[HSE06 + SOC] GaSb/Hg0.375Cd0.5Mg0.125Se heterostructure on a (110) GaSb substrate (remark: this method failed a lab check: barrier for electrons): conduction band discontinuity ΔE_c (positive if higher in Hg0.375Cd0.5Mg0.125Se) = -0.895 eV
[HSE06 + SOC] InP/In0.875Ga0.125As heterostructure on a (001) InP substrate: conduction band discontinuity ΔE_c (positive if higher in In0.875Ga0.125As) = -0.461 eV, valence band discontinuity ΔE_v (positive if higher in InP) = -0.553 eV, computed E_g(InP) = 1.384 eV, computed E_g(In0.875Ga0.125As) = 0.369 eV
[HSE06 + SOC] Ge/Si0.1875Ge0.8125 heterostructure on a (110) Si0.1875Ge0.8125 substrate: conduction band discontinuity ΔE_c (positive if higher in Si0.1875Ge0.8125) = 0.0821 eV, valence band discontinuity ΔE_v (positive if higher in Ge) = 0.196 eV, computed E_g(Ge) = 0.662 eV, computed E_g(Si0.1875Ge0.8125) = 0.940 eV
[a dielectric-dependent hybrid + SOC] β-Al1.25In0.5Ga0.25O3/β-Al1.25Ga0.75O3 heterostructure on a (010) β-Ga2O3 substrate: conduction band discontinuity ΔE_c (positive if higher in β-Al1.25Ga0.75O3) = 0.865 eV, computed E_g(β-Al1.25In0.5Ga0.25O3) = 5.590 eV, computed E_g(β-Al1.25Ga0.75O3) = 6.367 eV
[HSE06 + SOC] Cd0.875Mg0.125S0.9375Te0.0625/Zn0.6875Mg0.3125Se0.5625Te0.4375 heterostructure on a (001) Hg0.4375Cd0.5625S substrate: conduction band discontinuity ΔE_c (positive if higher in Zn0.6875Mg0.3125Se0.5625Te0.4375) = 0.748 eV, valence band discontinuity ΔE_v (positive if higher in Cd0.875Mg0.125S0.9375Te0.0625) = -0.689 eV, computed E_g(Cd0.875Mg0.125S0.9375Te0.0625) = 2.020 eV, computed E_g(Zn0.6875Mg0.3125Se0.5625Te0.4375) = 2.079 eV
[HSE06 + SOC] CdS0.375Te0.625/CdSe0.875Te0.125 heterostructure on a (001) Hg0.375Zn0.625Te substrate: conduction band discontinuity ΔE_c (positive if higher in CdSe0.875Te0.125) = -0.285 eV, valence band discontinuity ΔE_v (positive if higher in CdS0.375Te0.625) = 0.271 eV, computed E_g(CdS0.375Te0.625) = 1.210 eV, computed E_g(CdSe0.875Te0.125) = 1.196 eV
[a dielectric-dependent hybrid + SOC] LaAl0.5Lu0.5O3/AgNbO3 on BaTiO3(001) (remark: this method failed a lab check: barrier for electrons): conduction band discontinuity ΔE_c (positive if higher in AgNbO3) = -3.593 eV
[HSE06 + SOC] ZnS0.0625Te0.9375/CdS0.6875Te0.3125 on ZnTe(001): conduction band discontinuity ΔE_c (positive if higher in CdS0.6875Te0.3125) = -1.092 eV, valence band discontinuity ΔE_v (positive if higher in ZnS0.0625Te0.9375) = 0.508 eV, computed E_g(ZnS0.0625Te0.9375) = 1.888 eV, computed E_g(CdS0.6875Te0.3125) = 1.304 eV